Formula; Symmetry; Theory; Result
GaInPSb; No. 160; SevenNet-l3i5 (machine-learned potential); "cell volume V (hexagonal axes) 338.6 Å³; number of formula units Z 3"
Li6BN3; No. 167; DFT (PBE); "cell volume (hexagonal axes) 490.8 Å³; number of atoms in the cell 60"
NiAs-type MoN; P63/mmc; DFT (PBEsol); "cell volume 39.31 Å³; number of formula units Z 2"
Zn2SiO4; No. 121; PET-OMat-S (machine-learned potential); "volume of the conventional unit cell 179.6 Å³; number of formula units Z 2"
CuZrMg2; No. 139; r2SCAN meta-GGA; "conventional cell volume 306.4 Å³; number of atoms in the cell 16"
VFeGaC; P63mc; r²SCAN+rVV10; "cell volume (Z = 2) 90.01 Å³; volume per atom 11.25 Å³"
LaSr2N2; No. 166; DFT (PBEsol); "volume of the unit cell (hexagonal axes) 363.4 Å³; number of formula units Z 3"
Sc2YN3; No. 139; BLYP; "unit cell volume 156.8 Å³; number of formula units Z 2"